DFT results

Formula; Space group; Case; Functional; Result
NbInF6; Fm-3m, No. 225; (100) surface plane, top layer F, then InNbF4; r2SCAN meta-GGA; surface energy per unit area 0.0 J/m^2
Co2FeB; Pnma, No. 62; (101) surface plane; r2SCAN meta-GGA; work function Φ 4.3 eV